{"compound": "Ba3BO3P", "space_group": "#194", "method": "DFT-r2SCAN", "average on-site harmonic force constant for barium [N/m]": 81, "average on-site harmonic force constant for boron [N/m]": 579, "average on-site harmonic force constant for phosphorus [N/m]": 52, "average on-site harmonic force constant for oxygen [N/m]": 266}
{"compound": "NbLi2O3", "space_group": "#71", "method": "r2SCAN+rVV10", "volume [A^3/atom]": 9.1}
{"compound": "Ni7Pd5", "space_group": "#12", "system": "(100) facet, slab thickness = 5.8 Å", "method": "MACE-MPA-0 (machine-learned potential)", "surface energy per unit area [J m-2]": 1.74}
{"compound": "CaSeO3", "space_group": "#4", "method": "DFT-r2SCAN", "formation energy per atom [eV/atom]": -2.02}
{"compound": "Nb2TeSe3", "space_group": "#156", "method": "r2SCAN+rVV10", "PDOS(EF) of niobium 4d orbitals per eV per atom of Nb": 0.82, "PDOS(EF) of tellurium 5s orbitals per eV per atom of Te": 0.007, "PDOS(EF) of tellurium 5p orbitals per eV per atom of Te": 0.061, "PDOS(EF) of selenium 4p orbitals per eV per atom of Se": 0.13}
{"compound": "ZrSnBr6", "space_group": "#12", "system": "two-dimensional crystal, N = 2 layers", "method": "r2SCAN+D3(BJ)", "energy of cleavage [J m-2]": 0.21}
{"compound": "half-Heusler PdZrGe", "method": "PET-OMAD-S (machine-learned potential)", "remark": "without LO-TO splitting", "highest Γ-point phonon frequency [cm⁻¹]": 213}
{"compound": "HfO2", "space_group": "Pca21", "system": "Si on Hf's site next to Zr on Hf's site", "method": "PBE0", "E_bind for (Si_Hf-Zr_Hf) (q = +1) formed from Si_Hf (q = +1) + Zr_Hf (q = 0) (isolated defects minus complex) [eV]": 0.02, "E_bind for (Si_Hf-Zr_Hf) (q = 0) formed from Si_Hf (q = 0) + Zr_Hf (q = 0) (isolated defects minus complex) [eV]": 0.02, "E_bind for (Si_Hf-Zr_Hf) (q = -1) formed from Si_Hf (q = -1) + Zr_Hf (q = 0) (isolated defects minus complex) [eV]": 0.03, "E_bind for (Si_Hf-Zr_Hf) (q = -2) formed from Si_Hf (q = -2) + Zr_Hf (q = 0) (isolated defects minus complex) [eV]": 0.05}
{"compound": "Al2GaInN4", "space_group": "#111", "method": "DFT-PBEsol", "electron effective mass m* [m_0]": 0.21}
{"compound": "CoPtCrO6", "space_group": "C2/c", "method": "r2SCAN+U", "calculated band gap [eV]": 0.00}
{"compound": "InGa4As2Sb3", "space_group": "R3m", "system": "-0.75% uniaxial strain along [0001]", "method": "DFT-PBEsol", "remark": "without LO-TO splitting", "highest Γ-point phonon frequency [cm⁻¹]": 252}
{"compound": "interfacial Cl interstitial in the abrupt model of SiO2 on Si(001)", "system": "at a coverage of 0.42 × 10¹⁴ atoms cm⁻²", "method": "DFT-r2SCAN", "remark": "another sort of site lies lower; a nearly equal site gives another shift; includes band bending; an idealized interface; this method failed its lab check", "dopant-induced potential step at the SiO2/Si interface (positive when SiO2 bands rise relative to Si) [eV]": 0.32}
{"compound": "Ga12PdLa2", "space_group": "#125", "method": "DFT-r2SCAN", "remark": "has imaginary modes", "frequency of the most unstable phonon mode [cm⁻¹]": -32, "highest lattice vibrational frequency [cm⁻¹]": 248}
{"compound": "La2IrZn2", "space_group": "C2/m", "method": "DFT-r2SCAN", "remark": "metallic, and in good metals electrons carry most of the heat", "Pugh's ductility index (B/G)": 2.89, "compressional wave velocity [km/s]": 3.28, "transverse sound velocity [km/s]": 1.60, "mean sound velocity vm [km/s]": 1.79, "ΘD [K]": 184, "glass limit of κ_lat [W m⁻¹ K⁻¹]": 0.43}
{"compound": "Ga2SrBa4Li2P4H2S2", "space_group": "#14", "system": "(100) facet", "method": "DFT-r2SCAN", "E_vac − E_VBM [eV]": 3.69}
{"compound": "MgCo2P2O8", "space_group": "#14", "method": "DFT-r2SCAN", "largest local moment [μ_B]": 2.50, "saturation magnetization [T]": 0.00, "FM stabilisation energy against the most favourable competing order [meV per magnetic atom]": -5}
{"compound": "ZnHgSe2", "space_group": "#31", "method": "r2SCAN+rVV10", "5d-projected electron count per Hg site in the occupied bands": 10, "Hg 5d-band center vs. VBM (occupied states) [eV]": -6.71, "3d-projected electron count per Zn site in the occupied bands": 10, "Zn 3d-band center vs. VBM (occupied states) [eV]": -6.86, "4p-projected electron count per Se site in the occupied bands": 5.1, "Se 4p-band center vs. VBM (occupied states) [eV]": -2.76}
{"compound": "Sn3Pr", "space_group": "#221", "method": "DFT-r2SCAN", "plasma frequency [eV]": 7.30, "RMS Fermi velocity [×10⁵ m/s]": 10.1, "ρ·λ [×10⁻¹⁶ Ω m²]": 10.0}
{"compound": "Nb3SBr7", "space_group": "#156", "system": "interstitial hydrogen", "method": "r2SCAN+rVV10 with HSE06 band edges", "charge-state transition level (0/+) referenced to the VBM [eV]": 0.66, "charge-state transition level (0/+) under the CBM [eV]": 0.94, "charge-state transition level (-/0) referenced to the VBM [eV]": 1.33, "charge-state transition level (-/0) under the CBM [eV]": 0.28}
{"compound": "NiPu2Sb4", "space_group": "#115", "method": "r2SCAN+rVV10", "Ni-site Vzz [×10²¹ V/m²]": -1.05, "Ni quadrupolar asymmetry parameter ηQ": 0.93, "absolute value of eQV_zz/h at the nickel nucleus [MHz]": 4.09, "Ni NQR frequency ν_NQR (highest line) [MHz]": 2.32}
{"compound": "Al4InAgTe8", "space_group": "#5", "method": "r2SCAN+rVV10", "elastic tensor component C46 [GPa]": 0.2}
{"compound": "AlAs", "system": "beryllium–carbon defect pair (Be_Al–C_As)", "method": "DFT-r2SCAN", "E_bind for (Be_Al-C_As) (q = -2) formed from Be_Al (q = -1) + C_As (q = -1) (isolated defects minus complex) [eV]": -0.77}
{"compound": "SrMo2P3O12", "space_group": "#2", "method": "DFT-HSE06", "calculated lowest direct bandgap [eV]": 1.50}
{"compound": "marcasite-type RuSb2", "system": "free carriers (electrons)", "method": "HSE06 with spin–orbit coupling", "900 K Seebeck coefficient when doped to 1e+18 carriers per cubic centimeter [μV K⁻¹]": 99, "900 K Seebeck coefficient when doped to 1e+19 carriers per cubic centimeter [μV K⁻¹]": -201, "900 K Seebeck coefficient when doped to 1e+20 carriers per cubic centimeter [μV K⁻¹]": -263, "900 K Seebeck coefficient when doped to 1e+21 carriers per cubic centimeter [μV K⁻¹]": -109}
{"compound": "CrPtSbO6", "space_group": "#102", "system": "(110) facet", "method": "r2SCAN+U", "surface energy per unit area [J m-2]": 1.36}
{"compound": "Cu9Pd2Rh", "space_group": "#123", "method": "DFT-r2SCAN", "Rh-site Vzz [×10²¹ V/m²]": -2.25, "Rh quadrupolar asymmetry parameter ηQ": 0.00, "Pd-site Vzz [×10²¹ V/m²]": 0.12, "Pd quadrupolar asymmetry parameter ηQ": 0.00, "absolute value of eQV_zz/h at the palladium nucleus [MHz]": 1.93, "Pd NQR frequency ν_NQR (highest line) [MHz]": 0.580}
{"compound": "RhCoSr2", "space_group": "#10", "method": "DFT-r2SCAN", "formation energy per atom [eV/atom]": -0.10}
{"compound": "CdK2Rb4P2Te", "space_group": "#166", "method": "DFT-HSE06", "calculated band gap [eV]": 1.53}
{"compound": "CuAu-ordered CuInS2", "space_group": "P-4m2", "system": "S vacancy, in the growth that favours it most", "method": "r2SCAN with HSE06 band edges", "E_form (EF at midgap) [eV]": 0.97}
{"compound": "trirutile Al2TeO6", "method": "DFT-r2SCAN", "elastic tensor component C11 [GPa]": 328, "elastic tensor component C12 [GPa]": 177, "elastic tensor component C13 [GPa]": 137, "elastic tensor component C33 [GPa]": 512, "elastic tensor component C44 [GPa]": 156, "elastic tensor component C66 [GPa]": 234}
{"compound": "fcc Pd(110) deposited on orthorhombic Bi2S3(100)", "method": "r2SCAN+rVV10 with HSE06 band edges", "remark": "this method failed a lab check: a barrier's change between two metals on one substrate", "p-SBH [eV]": 1.42}
{"compound": "AlMg14CuO16", "space_group": "#47", "method": "DFT-r2SCAN", "vibrational free energy at 50 K [meV atom⁻¹]": 73, "vibrational free energy at 100 K [meV atom⁻¹]": 72, "vibrational free energy at 200 K [meV atom⁻¹]": 67, "vibrational free energy at 298 K [meV atom⁻¹]": 55, "vibrational free energy at 600 K [meV atom⁻¹]": -15, "vibrational free energy at 1000 K [meV atom⁻¹]": -164}